With r²SCAN+U, we obtain for triclinic LiMn2O2(SO4)2 in P1, triclinic a volume of the unit cell of 171.9 Å³, a number of formula units Z of 1 and a volume per atom of 11.46 Å³.

With r2SCAN, we obtain for orthorhombic NbNi2B2 in Pmmn, orthorhombic a volume of the unit cell of 101.0 Å³, a number of atoms in the cell of 10 and a volume per atom of 10.10 Å³.